Q: What does LDA give for Ti5Pd in P4/mmm, #123?
A: The mean atomic volume is 15.6 Å³ per atom.

Q: What does r²SCAN give for Ti3Mn2Rh in P4/mmm, #123?
A: The mean atomic volume is 13.7 Å³ per atom.